Simulation summary

[r2SCAN meta-GGA] Zn3Ta2O8 in C2/c, temperature: 50, grain: 3: r2SCAN-BTE phonon thermal conductivity at 50 K, maximised over all directions = 91.95 W m⁻¹ K⁻¹, isotopically pure average lattice thermal conductivity at 50 K (r2SCAN, BTE) = 85.84 W m⁻¹ K⁻¹, fractional four-phonon contribution to the inverse lifetime of heat-carrying phonons at 50 K from Boltzmann transport theory at the r2SCAN level = 0.6 %, Λ at κ_cum/κ_L = 0.5 (r2SCAN phonon BTE, 50 K) = 2594.3 nm, lattice contribution to the thermal conductivity along a at 50 K (Boltzmann transport, r2SCAN functional) = 91.22 W m⁻¹ K⁻¹, b-axis lattice thermal conductivity at 50 K from the Boltzmann transport equation with r2SCAN = 77.90 W m⁻¹ K⁻¹